MnBa2O3 [C2/c, no. 15] was studied in harmonic phonons (r²SCAN+U, with PBEsol+U's Born charges), where its high-to-low edge ratio of the lowest vibrational band gap in r2SCAN with a Hubbard U correction (1 if no gap exists) equals 1.12, its zero-point vibrational energy (ZPVE) calculated with r2SCAN+U equals 41.1 meV atom⁻¹, its vibrational entropy at 298 K (r2SCAN+U) equals 179.4 J/(mol K) and its vibrational heat capacity C_v at 298 K from r2SCAN+U harmonic phonons equals 133.2 J/(mol K). Within harmonic phonons (r²SCAN+U+rVV10, with PBEsol+U's Born charges), Ni(NO3)2·2H2O [P21/c, no. 14] is found to have a high-to-low edge ratio of the lowest vibrational band gap in r2SCAN with a Hubbard U correction (1 if no gap exists) of 1.04, a zero-point vibrational energy (ZPVE) calculated with r2SCAN+U of 157.9 meV atom⁻¹, a vibrational entropy at 298 K (r2SCAN+U) of 222 J/(mol K) and a vibrational heat capacity C_v at 298 K from r2SCAN+U harmonic phonons of 207 J/(mol K).